Computed values

compound  symmetry  theory  lowest optical phonon frequency at Γ (imaginary shown as negative) [1/cm]
RaCd2As2  P-3m1  r2SCAN meta-GGA  55.30